Calculated properties

HSE predicts that C on Ga's site in amorphous InGaZnO4 (remark: this method missed its lab check; a learned potential made the glass; only 2 of 6 sites gave a value) has a standard deviation over sites of the vertical level above valence band (charge -1 to 0) of 0.09 eV.
HSE predicts that a zirconium-on-aluminum antisite (ZrAl) in a-O-Zr-Al (18.2 at.% Zr and 18.2 at.% Al, balance O) (remark: this method missed its lab check; a learned potential made the glass; only 2 of 6 sites gave a value) has a standard deviation over sites of the vertical level above valence band (charge -1 to 0) of 0.25 eV.
HSE gives the carbon interstitial (C_i) in a-O-Al-Mg (28.6 at.% Al and 14.3 at.% Mg, balance O) (remark: this method missed its lab check; a learned potential made the glass) a standard deviation over sites of the vertical level above valence band (charge -3 to -2) of 0.48 eV.
HSE gives W on Hf's site in amorphous HfSiO4 (remark: this method missed its lab check; a learned potential made the glass) a standard deviation over sites of the vertical level above valence band (charge +2 to +1) of 0.19 eV, a standard deviation over sites of the vertical level above valence band (charge +1 to +2) of 0.28 eV, a standard deviation over sites of the vertical level above valence band (charge +1 to 0) of 0.28 eV, a standard deviation over sites of the vertical level above valence band (charge 0 to +1) of 0.22 eV and a standard deviation over sites of the vertical level above valence band (charge -1 to 0) of 0.29 eV.
HSE gives arsenic at the aluminum position (AsAl) in a-O-Al (40 at.% Al, balance O) (remark: this method missed its lab check; a learned potential made the glass) a standard deviation over sites of the vertical level above valence band (charge +2 to +1) of 0.33 eV, a standard deviation over sites of the vertical level above valence band (charge +1 to +2) of 0.59 eV, a standard deviation over sites of the vertical level above valence band (charge +1 to 0) of 0.51 eV and a standard deviation over sites of the vertical level above valence band (charge -1 to 0) of 0.66 eV.
HSE gives antimony at the tantalum position (SbTa) in a-O-Ta (28.6 at.% Ta, balance O) (remark: this method missed its lab check; a learned potential made the glass) a standard deviation over sites of the vertical level above valence band (charge +1 to 0) of 0.31 eV, a standard deviation over sites of the vertical level above valence band (charge -1 to 0) of 0.57 eV, a standard deviation over sites of the vertical level above valence band (charge -1 to -2) of 0.40 eV and a standard deviation over sites of the vertical level above valence band (charge -2 to -1) of 0.57 eV.
HSE predicts that the nitrogen interstitial (N_i) in a-O-Sr-Ti (20 at.% Sr and 20 at.% Ti, balance O) (remark: this method missed its lab check; a learned potential made the glass) has a standard deviation over sites of the vertical level above valence band (charge +1 to 0) of 0.47 eV, a standard deviation over sites of the vertical level above valence band (charge 0 to +1) of 0.39 eV, a standard deviation over sites of the vertical level above valence band (charge 0 to -1) of 0.23 eV, a standard deviation over sites of the vertical level above valence band (charge -1 to 0) of 0.34 eV, a standard deviation over sites of the vertical level above valence band (charge -2 to -1) of 0.28 eV and a standard deviation over sites of the vertical level above valence band (charge -2 to -3) of 0.53 eV.
HSE gives boron at the silicon position (BSi) in a-O-Si-N (36.4 at.% Si and 18.2 at.% N, balance O) (remark: this method missed its lab check in oxides; a learned potential made the glass; HSE06 spreads holes too much in silica; only 3 of 6 sites gave a value) a standard deviation over sites of the vertical level above valence band (charge -1 to 0) of 0.43 eV.
HSE gives C on O's site in amorphous LaAlO3 (remark: this method missed its lab check; a learned potential made the glass) a standard deviation over sites of the vertical level above valence band (charge +2 to +1) of 0.28 eV, a standard deviation over sites of the vertical level above valence band (charge +1 to +2) of 0.32 eV, a standard deviation over sites of the vertical level above valence band (charge +1 to 0) of 0.21 eV, a standard deviation over sites of the vertical level above valence band (charge 0 to +1) of 0.40 eV, a standard deviation over sites of the vertical level above valence band (charge -1 to 0) of 0.33 eV and a standard deviation over sites of the vertical level above valence band (charge -1 to -2) of 0.22 eV.
HSE gives a native oxygen interstitial (O_i) in a-O-W (25 at.% W, balance O) (remark: this method missed its lab check; a learned potential made the glass; only 3 of 6 sites gave a value) a standard deviation over sites of the vertical level above valence band (charge -2 to -1) of 0.37 eV.
HSE gives platinum at the hafnium position (PtHf) in a-O-Hf (33.3 at.% Hf, balance O) (remark: this method missed its lab check; a learned potential made the glass) a standard deviation over sites of the vertical level above valence band (charge -3 to -2) of 0.50 eV, a standard deviation over sites of the vertical level above valence band (charge -3 to -4) of 0.50 eV and a standard deviation over sites of the vertical level above valence band (charge -4 to -3) of 0.26 eV.